First-principles data

When Zn2SCl2 (I-4m2) is calculated with r²SCAN, the magnetic moment per formula unit is 0.00 μB.
We ran PBEsol on TiCuAl (Imma) and found that its net magnetic moment is 0.89 μB/formula unit.
We ran r²SCAN on UCo5 (F-43m) and found that its magnetic moment is 5.12 μB per formula unit.
When Cd(OH)Br (P63mc) is calculated with r2SCAN+D4, the total magnetic moment is 0.00 μB per formula unit.